DFT-PBE run on WTi₂SnS₈ in C2/m, monoclinic finished: conventional cell volume = 513.1 Å³, number of formula units Z = 2